Simulation summary

Within r2SCAN, Mg4NF5 in C2/m is found to have a highest phonon frequency of 707 cm-1, a highest longitudinal phonon frequency at gamma of 706 cm-1, a mean phonon frequency of 330 cm-1, a Debye temperature of the mean phonon frequency of 632 K, a widest phonon gap of 0 cm-1 and a zero point energy of 61.3 meV/atom.
Ba3DyRu2O9 in P6_3/mmc was studied in r2SCAN, where its highest phonon frequency equals 797 cm-1, its mean phonon frequency equals 293 cm-1, its Debye temperature of the mean phonon frequency equals 562 K, its widest phonon gap equals 55 cm-1, its zero point energy equals 54.5 meV/atom and its isochoric specific heat at 298 K equals 0.333 J/(g K).
Within r2SCAN+rVV10, CaLa2Se4 in P2/m is found to have a highest phonon frequency of 235 cm-1, a highest longitudinal phonon frequency at gamma of 235 cm-1, a mean phonon frequency of 125 cm-1, a Debye temperature of the mean phonon frequency of 241 K, a widest phonon gap of 0 cm-1 and a zero point energy of 23.3 meV/atom.
Within r2SCAN, LaVO4 in P4/nbm is found to have a highest phonon frequency of 931 cm-1, a highest longitudinal phonon frequency at gamma of 926 cm-1, a mean phonon frequency of 365 cm-1, a Debye temperature of the mean phonon frequency of 701 K, a widest phonon gap of 225 cm-1 and a zero point energy of 67.9 meV/atom.
CaPtGeO6 in P-31c was studied in r2SCAN (remark: may be too low, without LO-TO splitting), where its highest phonon frequency equals 689 cm-1.
Within r2SCAN+rVV10, C4H14MnN8O6 in P-1 is found to have a highest phonon frequency of 3589 cm-1, a highest longitudinal phonon frequency at gamma of 3589 cm-1, a mean phonon frequency of 1068 cm-1, a Debye temperature of the mean phonon frequency of 2049 K, a widest phonon gap of 1214 cm-1 and a zero point energy of 198.6 meV/atom.
Within r2SCAN, Sr6CaHf(BO3)6 in R-3 is found to have a highest phonon frequency of 1379 cm-1, a highest longitudinal phonon frequency at gamma of 1379 cm-1, a mean phonon frequency of 466 cm-1, a Debye temperature of the mean phonon frequency of 894 K, a widest phonon gap of 196 cm-1 and a zero point energy of 86.6 meV/atom.
Within r2SCAN+rVV10, HfS2 in R-3m is found to have a highest phonon frequency of 340 cm-1, a mean phonon frequency of 214 cm-1, a Debye temperature of the mean phonon frequency of 410 K, a widest phonon gap of 0 cm-1, a zero point energy of 39.8 meV/atom and an isochoric specific heat at 298 K of 0.278 J/(g K).
GdZnSn2 in P4/nmm was studied in r2SCAN, where its highest phonon frequency equals 180 cm-1, its mean phonon frequency equals 105 cm-1, its Debye temperature of the mean phonon frequency equals 201 K, its widest phonon gap equals 0 cm-1, its zero point energy equals 19.5 meV/atom and its isochoric specific heat at 298 K equals 0.212 J/(g K).
Within r2SCAN, Ca6MnN5 in P6_3/mcm is found to have a highest phonon frequency of 774 cm-1, a highest longitudinal phonon frequency at gamma of 774 cm-1, a mean phonon frequency of 296 cm-1, a Debye temperature of the mean phonon frequency of 568 K, a widest phonon gap of 167 cm-1 and a zero point energy of 55.1 meV/atom.
Within r2SCAN, Ba2CaSi4B2O14 in I-42m is found to have a highest phonon frequency of 1176 cm-1, a highest longitudinal phonon frequency at gamma of 1176 cm-1, a mean phonon frequency of 514 cm-1, a Debye temperature of the mean phonon frequency of 986 K, a widest phonon gap of 41 cm-1 and a zero point energy of 95.6 meV/atom.
EuCl3 in P2_1/m was studied in r2SCAN+rVV10 (remark: may be too low, without LO-TO splitting), where its highest phonon frequency equals 241 cm-1.
Within r2SCAN+U, ZnCrSiO5 in P-1 (remark: has imaginary modes; may be too low, without LO-TO splitting) is found to have a highest phonon frequency of 1022 cm-1.
BaLa2PtO5 in P4/mbm was studied in r2SCAN, where its highest phonon frequency equals 693 cm-1, its mean phonon frequency equals 256 cm-1, its Debye temperature of the mean phonon frequency equals 490 K, its widest phonon gap equals 118 cm-1, its zero point energy equals 47.5 meV/atom and its isochoric specific heat at 298 K equals 0.278 J/(g K).
MgZnSn2As4 in I-4 was studied in r2SCAN+rVV10, where its highest phonon frequency equals 319 cm-1, its highest longitudinal phonon frequency at gamma equals 319 cm-1, its mean phonon frequency equals 167 cm-1, its Debye temperature of the mean phonon frequency equals 320 K, its widest phonon gap equals 52 cm-1 and its zero point energy equals 31.0 meV/atom.
Within r2SCAN, AgCrZrS4 in P2/m is found to have a highest phonon frequency of 374 cm-1, a highest longitudinal phonon frequency at gamma of 361 cm-1, a mean phonon frequency of 201 cm-1, a Debye temperature of the mean phonon frequency of 386 K, a widest phonon gap of 0 cm-1 and a zero point energy of 37.5 meV/atom.